DFT results

Compound, Method, Remark, Electron barrier height [eV], Hole barrier height [eV]
Pm-3m ZrRu(111) on Pnma InSbS3(001), r²SCAN+rVV10 with HSE06 band edges, this method failed a lab check: a barrier's change between two metals on one substrate, 0.68, 1.47